DFT results

HSE run on 2H-aluminum nitride, C_{N}-O_{N} complex finished: metastable double acceptor level (−1/−2) above E_v = 5.44 eV, metastable double acceptor level (−1/−2) below E_c = 0.16 eV
HSE run on HfZrO4 (Pc), Al on Zr's site next to La on Zr's site, an ordered alloy (remark: the host may rearrange around Al_Zr–La_Zr(0)) finished: metastable acceptor level (0/−1) above E_v = 1.88 eV, metastable acceptor level (0/−1) below E_c = 3.70 eV